Q: What does HLE17 give for VCrPt$_{2}$ (space group P4/mmm) (remark: doubtful: the run may have ended in a false, metastable or unconverged electronic or spin state; other calculations of this phase find no net moment)?
A: The total magnetic moment is 5.15 μB/formula unit.

Q: What does M06-SX give for Cs$_{2}$NaFeBr$_{6}$ (space group Fm-3m) (remark: not the ground state)?
A: The total magnetic moment is 5.0 μB/formula unit.

Task: estimate the r2SCAN+U result for CaSc2MoO6 (space group P1).
Answer: total magnetic moment 0.00 μB/formula unit

Q: What does PBE give for Rh4Sn (space group I4/m)?
A: The total magnetic moment is 0.00 μB/formula unit.

Q: What does r2SCAN give for TbHgPb (space group Cmmm) (remark: 4f moments left out)?
A: The total magnetic moment is 0.00 μB/formula unit.

Task: estimate the r2SCAN result for LiRh$_{8}$ (space group I4/mmm).
Answer: total magnetic moment 0.00 μB/formula unit

Task: estimate the LDA (VWN) result for VMo$_{2}$PtTe$_{8}$ (space group P2/m) (remark: another spin order may be lower).
Answer: total magnetic moment 1.47 μB/formula unit

Q: What does r2SCAN+D3 give for LaSeCl (space group Pnma)?
A: The total magnetic moment is 0.00 μB/formula unit.